Q: What does PET-OMAD-S (machine-learned potential) give for WTiO5 (space group Amm2)?
A: The cell volume V is 180.6 Å³, the number of formula units Z is 2 and the volume per atom is 12.90 Å³.

Q: What does r2SCAN+rVV10 give for In8SbAs7 (space group F-43m)?
A: The unit cell volume is 1851 Å³ and the number of formula units Z is 4.

Task: estimate the r2SCANh result for Al3Na3P4 (space group P-43m).
Answer: unit cell volume 206.9 Å³ and number of atoms in the cell 10

Task: estimate the r2SCAN+rVV10 result for SnAg2BaSe4 (space group I222).
Answer: unit cell volume 444.5 Å³ and number of atoms in the cell 16

Task: estimate the PBE result for ordered Pd2Ge0.5Si0.5 (space group P-6m2).
Answer: cell volume V 89.36 Å³ and number of atoms in the cell 6

Q: What does PBEsol give for Al4Ga3N3As4 (space group Imm2)?
A: The volume of the conventional unit cell is 472.3 Å³ and the number of atoms in the cell is 28.

Q: What does PBE give for RuLaSrBaO6 (space group R3)?
A: The conventional cell volume (hexagonal axes, 30 atoms) is 467.5 Å³ and the volume per atom is 15.58 Å³.

Task: estimate the r2SCAN+rVV10 result for Rb3PS4 (space group Pnma).
Answer: cell volume 930.2 Å³ and number of formula units Z 4